Simulation summary

crystal	symmetry	method	result
Co2Zn2CdSn	Amm2	MACE-MPA-0 (machine-learned potential)	cell volume V 207.8 Å³; number of atoms in the cell 12
Cu5S2Cl3	P3m1	DFT-r2SCAN	cell volume V 187.3 Å³; number of formula units Z 1; volume per atom 18.73 Å³
BaZn4Ge3	P4/mmm	DFT-r2SCAN	cell volume V 160.3 Å³; number of formula units Z 1
Cs2Pb2IBr5	I4/mmm	PET-OMAD-S+D3(BJ) (machine-learned potential)	cell volume V 801.7 Å³; number of atoms in the cell 20
WMo2	Fmmm	DFT-r2SCAN	cell volume V 188.7 Å³; number of atoms in the cell 12; volume per atom 15.73 Å³
Ba2LaIn2Sb4	C2/m	r2SCAN+rVV10	cell volume V 625.9 Å³; number of formula units Z 2
zirconium molybdate	P-3m1	r2SCAN+rVV10	cell volume V 167.9 Å³; number of atoms in the cell 11
RuCo2CuAl4	I4/mmm	DFT-r2SCAN	cell volume V (16 atoms) 194.7 Å³
Mg3PbS4	Pm-3m	DFT (LDA)	cell volume V 155.2 Å³; number of atoms in the cell 8
Na2NiS2	Cmc2_1	HSE06+D3	cell volume V 349.8 Å³; number of formula units Z 4
NiRu2	Cmcm	DFT-r2SCAN	cell volume V 150.1 Å³; number of formula units Z 4
Ta2Re3	R-3m	PBE+rVV10L	cell volume V (hexagonal axes, Z = 3) 240.7 Å³
RuCo3Cu	R3m	PET-OMat-S (machine-learned potential)	cell volume V (hexagonal axes, Z = 3) 177.7 Å³
Cd2SSe	Cc	PBE+D3(BJ)	cell volume V 872.3 Å³; number of formula units Z 8
SnHgS2	P4mm	rev-vdW-DF2	cell volume V 99.53 Å³; number of formula units Z 1
Pt5Se6Te4	P3m1	r2SCAN+D3(BJ)	cell volume V (15 atoms) 330.8 Å³; volume per atom 22.06 Å³